Computed values

* Mg2Zn4S2TeSe3 (space group C2): SevenNet-l3i5+D3(BJ) (machine-learned potential) unit cell volume 563.6 Å³, number of formula units Z 2
* Al13Ti2Sc5 (space group P4/mmm): DFT-r2SCAN volume of the conventional unit cell (Z = 1) 346.8 Å³